Calculated properties

DFT-r2SCAN predicts that Rh2CrGe (P4/mmm) has a unit cell volume (4 atoms) of 55.40 Å³. r²SCAN+rVV10 predicts that KPd2In3 (R-3m) has a volume of the conventional unit cell (hexagonal axes, Z = 3) of 472.7 Å³.